DFT results

DFT-PBEsol predicts that Al$_{3}$InGaAs$_{5}$ [Pm] has a unit cell volume of 476.7 Å³ and a number of formula units Z of 2.
DFT-r2SCAN predicts that Ti$_{2}$CuGa [P4/mmm] has a unit cell volume of 59.72 Å³ and a number of formula units Z of 1.
HSEsol predicts that rock-salt EuTe [Fm-3m] has a unit cell volume of 280.0 Å³ and a number of formula units Z of 4.
DFT-r2SCAN predicts that LiCo$_{2}$FeO$_{4}$ [I$\bar{4}$2m] has a unit cell volume of 177.8 Å³ and a number of atoms in the cell of 16.
r2SCAN+U predicts that U$_{2}$TiO$_{6}$ [C2/c] has a unit cell volume of 459.0 Å³ and a number of formula units Z of 4.
GFN1-xTB (tight binding) predicts that Ga$_{4}$NAs$_{3}$ [R3m] has a unit cell volume (hexagonal axes) of 507.5 Å³ and a number of formula units Z of 3.
DFT-r2SCAN gives β-Tb a unit cell volume (2 atoms) of 64.92 Å³.
PBE+U predicts that Ca$_{5}$HfMn$_{4}$O$_{15}$ [R$\bar{3}$m] has a unit cell volume (hexagonal axes) of 852.0 Å³, a number of atoms in the cell of 75 and a volume per atom of 11.36 Å³.
PET-MAD-S 1.6 (machine-learned potential) predicts that AlBNAs [R3m] has a unit cell volume (hexagonal axes) of 307.9 Å³ and a number of atoms in the cell of 24.
DFT (LDA) predicts that Pb$_{6}$HfO$_{8}$ [Fm$\bar{3}$m] has a unit cell volume of 1033 Å³, a number of atoms in the cell of 60 and a volume per atom of 17.21 Å³.
DFT-PBEsol gives Sc$_{2}$Ge$_{2}$Te$_{7}$ [C2/m] a unit cell volume of 729.5 Å³ and a number of atoms in the cell of 22.
HSE06+D3 predicts that Pb$_{2}$TeI$_{2}$ [R$\bar{3}$m] has a unit cell volume (hexagonal axes) of 558.3 Å³ and a number of atoms in the cell of 15.
DFT-r2SCAN gives Sc$_{6}$AgAu$_{5}$ [Cmmm] a unit cell volume of 467.3 Å³, a number of formula units Z of 2 and a volume per atom of 19.47 Å³.
MACE-MPA-0 (machine-learned potential) predicts that ScHfTi6 [Amm2] has a unit cell volume of 295.5 Å³, a number of formula units Z of 2 and a volume per atom of 18.47 Å³.
MACE-MPA-0 (machine-learned potential) gives ordered Hf$_{0.5}$Ti$_{0.5}$O$_{2}$ [C2/m] a unit cell volume (24 atoms) of 311.9 Å³.
PET-OMAD-S (machine-learned potential) gives Ga$_{2}$AlSb$_{3}$ [I$\bar{4}$m2] a unit cell volume of 344.6 Å³ and a number of atoms in the cell of 12.
SevenNet-l3i5 (machine-learned potential) predicts that BaSnZr$_{2}$O$_{6}$ [Pmm2] has a unit cell volume of 153.5 Å³, a number of atoms in the cell of 10 and a volume per atom of 15.35 Å³.
DFT-r2SCAN predicts that VW$_{3}$ [Fm$\bar{3}$m] has a unit cell volume of 243.5 Å³, a number of atoms in the cell of 16 and a volume per atom of 15.22 Å³.
optPBE-vdW gives HfZr$_{2}$S$_{2}$Te$_{4}$ [Cm] a unit cell volume of 533.5 Å³ and a number of atoms in the cell of 18.
DFT-r2SCAN predicts that Ta$_{3}$NbW$_{2}$C$_{3}$ [P3m1] has a unit cell volume (Z = 1) of 120.3 Å³.
r2SCAN+U gives Lu$_{3}$U$_{2}$O$_{10}$ [C2/m] a unit cell volume of 365.4 Å³ and a number of atoms in the cell of 30.
SevenNet-0 (machine-learned potential) predicts that LaBiO$_{2}$Se [P2$_{1}$/m] has a unit cell volume of 212.6 Å³ and a number of formula units Z of 2.
DFT-r2SCAN gives Ca$_{8}$Zn$_{2}$Sn [Imm2] a unit cell volume (Z = 2) of 703.3 Å³.
r2SCAN+rVV10 gives ReH$_{3}$CO$_{3}$ [Pmn2$_{1}$] a unit cell volume (Z = 2) of 192.2 Å³ and a volume per atom of 12.01 Å³.
r2SCAN+rVV10 predicts that Gd4CoCl5 [C2/m] has a unit cell volume (20 atoms) of 532.6 Å³ and a volume per atom of 26.63 Å³.
DFT-r2SCAN gives Mg2Pb2Zn3S7 [Cm] a unit cell volume (28 atoms) of 664.0 Å³.
MACE-MPA-0 (machine-learned potential) gives K2InGaSe4 [I-42m] a unit cell volume (16 atoms) of 463.4 Å³ and a volume per atom of 28.96 Å³.
DFT-r2SCAN gives Sr2TiHfO6 [P4/mmm] a unit cell volume of 129.1 Å³ and a number of atoms in the cell of 10.
DFT-PBEsol predicts that Li2SnF6 [P312] has a unit cell volume (Z = 1) of 102.9 Å³.
r2SCAN+D3(BJ) gives RbCd$_{2}$BO$_{3}$Br$_{2}$ [R32] a unit cell volume (hexagonal axes, Z = 3) of 726.7 Å³.
r2SCAN+rVV10 predicts that AgSbSe$_{3}$ [C2/m] has a unit cell volume of 534.2 Å³ and a number of atoms in the cell of 20.
DFT-PBE gives LiNdAs$_{2}$ [P4/nmm] a unit cell volume (Z = 2) of 169.0 Å³.